Calculated properties

HSE06 gives tetragonal CaCuMg$_{14}$O$_{16}$ [P4/mmm, No. 123] a sizes of the largest moments within atomic spheres (Cu) of 0.77 μB. HSE06 predicts that tetragonal Li$_{2}$CuHfO$_{4}$ [I$\bar{4}$m2, No. 119] has a sizes of the largest moments within atomic spheres (Cu) of 0.72 μB. HSE06 gives MgCoCr4O8 [F-43m] a sizes of the largest moments within atomic spheres (Co) of 2.51 μB and a sizes of the largest moments within atomic spheres (Cr) of 2.47 μB. HSE06 gives triclinic CoCr$_{3}$P$_{6}$Te$_{2}$O$_{24}$ [P1, No. 1] a sizes of the largest moments within atomic spheres (Co) of 2.51 μB, a sizes of the largest moments within atomic spheres (Cr) of 2.47 μB and a sizes of the largest moments within atomic spheres (Te) of 0.18 μB. HSE06 predicts that monoclinic CuCd$_{2}$Cl$_{6}$ [C2/m, No. 12] has a sizes of the largest moments within atomic spheres (Cu) of 0.70 μB. HSE06 gives tetragonal CoFeRhO$_{4}$ [P4$_{1}$22, No. 91] a sizes of the largest moments within atomic spheres (Fe) of 4.04 μB, a sizes of the largest moments within atomic spheres (Co) of 2.48 μB and a sizes of the largest moments within atomic spheres (O) of 0.15 μB. HSE06 predicts that K2IrCl4F2 [C2/m] has a sizes of the largest moments within atomic spheres (Ir) of 0.52 μB. HSE06 gives tetragonal CuNiTeO$_{6}$ [P4$_{2}$nm, No. 102] a sizes of the largest moments within atomic spheres (Cu) of 1.12 μB, a sizes of the largest moments within atomic spheres (Ni) of 0.94 μB and a sizes of the largest moments within atomic spheres (O) of 0.12 μB.